{"compound": "intermetallic CrNi6Al", "space_group": "No. 123", "method": "r²SCAN", "plasma frequency ω_p [eV]": 3.24, "root mean square (RMS) electron velocity on the Fermi surface [×10⁵ m/s]": 2.21, "λ × ρ_0 [×10⁻¹⁶ Ω m²]": 13.2, "minimum unscreened plasma frequency [eV]": 2.74, "max. plasma freq. [eV]": 3.46, "resistivity–mean free path product along the best axis [×10⁻¹⁶ Ω m²]": 11.6}
{"compound": "Sc4AuZnC2", "space_group": "P-6m2", "method": "r²SCAN", "electronic density of states at the Fermi level N(E_F) [per eV per atom]": 0.36}